First-principles data

| Compound | Space group | Functional | Unit-cell volume [Å³] | Number of formula units Z | Volume per atom [Å³] |
|---|---|---|---|---|---|
| MgCdSe$_2$ | No. 122 | r2SCAN+rVV10 | 434.6 | 4 | 27.16 |